Formula, Space group, Theory, Result
Pd7PtCu4, "P-1, #2", DFT (r2SCAN), average net Bader charge per Pd atom -0.11 e; average net Bader charge per Pt atom -0.30 e; average net Bader charge per Cu atom 0.27 e
La4Ni2In3, "P2/m, #10", DFT (r2SCAN), average net Bader charge per La atom 1.22 e; average net Bader charge per Ni atom -1.02 e; average net Bader charge per In atom -0.95 e